First-principles data

| Formula | Space group | Functional | Unit cell volume (Z = 4) [Å³] | Volume per atom [Å³] |
|---|---|---|---|---|
| Ag2GeSTe2 | Cmc2_1, #36 | r2SCAN+rVV10 | 657.4 | 27.39 |